First-principles data

DFT-r2SCAN run on monoclinic HfO2, As interstitial migration, q = -1 finished: 2D migration barrier in the (1 0 0) plane = 1.73 eV, upper bound on the 3D migration barrier = 2.64 eV
RPA+ on r²SCAN's orbitals run on 3C-SiC, Ta interstitial migration, q = +4, unpaired electrons: 1 (remark: this method missed its lab check) finished: 3D migration barrier = 2.33 eV